Calculations on TlSe2F9 [P-1] with r2SCAN+rVV10 yield a Bader partial charge averaged over Tl sites of 0.94 e, a Bader partial charge averaged over Se sites of 2.46 e and a Bader partial charge averaged over F sites of -0.65 e.
Calculations on tetragonal MgBeSe2(103) [#122] with DFT-r2SCAN yield a surface energy per unit area of 0.66 J m⁻².
With r2SCAN with HSE06 band edges, we obtain for C on O's site in V2O5 [Cc] (site 4a at 0.39 0.24 0.61, in the growth that favours it most) (remark: further charges may be stable) a formation energy (charge +4, Fermi level at VBM) of -4.92 eV and a formation energy (charge +3, Fermi level at VBM) of -2.73 eV.
Calculations on monoclinic C14H11BrO2S [#4] with r2SCAN+rVV10 yield a m_e* (DOS) of 10 m₀, a conduction band effective density of states N_c at room temperature of 8.3e+20 cm^-3, an energy offset of the second conduction band from the first of 0.00 eV, an effective mass (holes) of 7.4 m₀, a density-of-states mass m_d* for holes of 8.0 m₀ and a VB effective density of states at room temperature of 5.7e+20 cm^-3.
With DFT-HSE06, we obtain for rhombohedral RbCa2O6At [#148] a CBM effective mass of 0.69 m₀.
With DFT-HSE06, we obtain for Ir2NiSi [I4/mcm] a magnitude of the largest Ni magnetic moment within atomic spheres of 0.77 μB and a magnitude of the largest Ir magnetic moment within atomic spheres of 0.14 μB.
Calculations on antisite Sn on the Zn sublattice in wurtzite-stannite copper zinc tin sulfide with r2SCAN with HSE06 band edges (remark: further charges may be stable) yield a zero-phonon line (ZPL) for hole capture at q = 0 of 0.69 eV, a structural relaxation energy after a defect of charge 0 captures a hole of 0.29 eV, a mean phonon energy ħω for hole capture at q = 0 of 22 meV, a lower bound on the electron–phonon coupling strength (Huang–Rhys S) for hole capture at defect charge 0 of 12.8, a classical nonradiative hole-trapping barrier (defect charge 0 before capture) of 0.14 eV and a peak emission energy E_em for hole capture at charge 0 (if radiative) of 0.40 eV.
With Boltzmann equation in the hybrid HSE06, we obtain for rhombohedral BC2N [#160] (temperature: 300, grain: 20) an average lattice thermal conductivity at room temperature from the Boltzmann transport equation (HSE06) of 1168.60 W/m-K, a smallest principal value of the HSE06 BTE lattice thermal conductivity tensor at room temperature of 1037.01 W/m-K, a lattice thermal conductivity anisotropy ratio κ_max/κ_min at room temperature (BTE, HSE06) of 1.19, an average phonon broadening relative to mode frequency at room temperature from the BTE with the HSE06 hybrid functional of 0.03 %, a coherence (tunnelling) conductivity normalised to total κ_L at room temperature (HSE06 + BTE) of 0.02 % and an isotropically averaged κ_ph for 20 nm grains at room temperature at the HSE06 level of 63.4 W/m-K.
With DFT-r2SCAN, we obtain for tetragonal Ti3Ru2Ir [#123] a distance between the nearest titanium and ruthenium atoms of 2.64 Å and a distance between the nearest titanium and iridium atoms of 2.69 Å.
With DFT-r2SCAN, we obtain for tetragonal ScRh6Ir [#123] an average interband ε₂ between 800 and 2500 nm of 80.
Calculations on Ru-1212 (Sr2EuCu2RuO8) [#123] with DFT-r2SCAN yield a G of 73.3 GPa, a modulus of elasticity in tension of 189 GPa, a Poisson's ratio ν of 0.29, a density of 6.64 g/cm3, a bulk modulus of 141 GPa and a universal anisotropy index (5G_V/G_R + K_V/K_R − 6) of 0.62.
Calculations on orthorhombic KCuSn2 [#63] with phonons alone in r2SCAN, at 300 K yield an electron MFP at room temperature from r²SCAN of 9.1 nm.
With DFT-r2SCAN, we obtain for orthorhombic NiZnSi [#62] a ρλ along the worst axis of 21.4 ×10⁻¹⁶ Ω m².
Calculations on monoclinic Sr2CaNpO6 [#14] with DFT-r2SCAN yield a magnitude of the Np spin magnetic moment with spin-orbit coupling of 0.94 μB and a net μ_spin (SOC) of 0.95 μB per formula unit.
Calculations on Sb substituting for Se in BaSrSe2O6 [R-3] (1 in 8) with r2SCAN+D3(BJ)-ATM (remark: doubtful: the result may have an error that comes from the set-up or the analysis) yield a largest local spin magnetic moment μ_spin of 0.154 μB.
Calculations on triclinic C12H10CoN4O6V2 [#2] with r2SCAN+rVV10 yield a computed minimum direct energy gap of 1.46 eV.
Calculations on Ru-site Ag in trigonal Ru2CoAl3 [#164] (site fraction 1/12) with DFT (LDA) (remark: doubtful: it includes the strain energy of another functional's geometry) yield a substitution energy E_sub of 0.55 eV.
With r2SCAN+rVV10, we obtain for hexagonal SrPtSb [#187] a linear strain along a (%) per 1% increase in volume of 0.13 and an axial strain ε_c (%) at a volume strain of 1% of 0.74.
Calculations on cubic Sc6Al2N [#225] with DFT-PBEsol yield a G of 58 GPa and a modulus of elasticity in tension of 142 GPa.
With DFT-r2SCAN, we obtain for Y5Nb2O12 [C2/m] a distance between the nearest niobium and oxygen atoms of 1.95 Å and a distance between the nearest yttrium and oxygen atoms of 2.25 Å.
With r2SCAN+SOC, we obtain for tetragonal Ca2Ir2In(100) [#127] (slab thickness = 6.9 Å) (remark: doubtful: it includes the strain energy of another functional's geometry) a surface energy per unit area of 1.12 J m⁻².
With DFT-r2SCAN, we obtain for rhombohedral LuFe2O4 [#166] a heat of formation of -2.35 eV atom⁻¹.
Calculations on rhombohedral Li3Pt2Ge2 [#166] with DFT-r2SCAN yield a ρλ along the worst axis of 25.9 ×10⁻¹⁶ Ω m².
Calculations on monoclinic La2AlSn [#11] with DFT-r2SCAN yield a G of 34.2 GPa, a modulus of elasticity in tension of 85.0 GPa, a Poisson's ratio ν of 0.24, a density of 5.65 g/cm3, a bulk modulus of 55.3 GPa and a universal anisotropy index (5G_V/G_R + K_V/K_R − 6) of 0.58.